{"compound": "Mg3Sn", "space_group": "P63/mmc", "method": "r²SCAN", "plasma frequency [eV]": 6.11, "rms Fermi velocity [×10⁵ m/s]": 8.34, "resistivity times mean free path [×10⁻¹⁶ Ω m²]": 11.6, "lowest plasma frequency [eV]": 5.80, "highest plasma frequency [eV]": 6.67, "resistivity times mean free path along best axis [×10⁻¹⁶ Ω m²]": 10.0}
{"compound": "Pd5PtAs", "space_group": "P4/mmm", "method": "r²SCAN", "plasma frequency [eV]": 5.05, "rms Fermi velocity [×10⁵ m/s]": 5.30, "resistivity times mean free path [×10⁻¹⁶ Ω m²]": 10.8, "lowest plasma frequency [eV]": 4.43, "highest plasma frequency [eV]": 5.33, "resistivity times mean free path along best axis [×10⁻¹⁶ Ω m²]": 10.1}